{"compound": "β-NaFeO2-type ZnGeN2", "method": "DFT-r2SCAN", "a-axis CTE at 300 K [×10⁻⁶ K⁻¹]": 4.2, "coefficient of linear thermal expansion (CLTE) parallel to b at 300 K [×10⁻⁶ K⁻¹]": 6.0, "c-axis CTE at 300 K [×10⁻⁶ K⁻¹]": 4.1}
{"compound": "Hf3Si2", "space_group": "P4/mbm, #127", "method": "DFT-r2SCAN", "a-axis CTE at 300 K [×10⁻⁶ K⁻¹]": 6.6, "coefficient of linear thermal expansion (CLTE) parallel to b at 300 K [×10⁻⁶ K⁻¹]": 6.6, "c-axis CTE at 300 K [×10⁻⁶ K⁻¹]": 7.9}